r²SCAN with HSE06 band edges gives interstitial N in ordered Sc0.25Ga0.75N (Cm, no. 8) a (+2/+1) charge transition level above the VBM of 1.30 eV, a (+2/+1) charge transition level below the CBM of 2.09 eV, an acceptor ionization energy (0/−1) of 2.14 eV and a (0/−1) charge transition level below the CBM of 1.25 eV.